First-principles data

At the MACE-MPA-0 (machine-learned potential) level, BaLaNO in R3m shows a unit cell volume (hexagonal axes, 12 atoms) of 240.1 Å³. At the PET-MAD-S 1.6 (machine-learned potential) level, Pb3Sn2S3TeSe in Cm shows a unit cell volume of 1131 Å³ and a number of formula units Z of 4. According to r2SCAN, TaPd$_6$Au in No. 123 has a unit cell volume of 123.2 Å³ and a number of formula units Z of 1. According to r2SCAN, Ag$_3$AlGe$_2$ in No. 51 has a conventional cell volume (Z = 12) of 1351 Å³.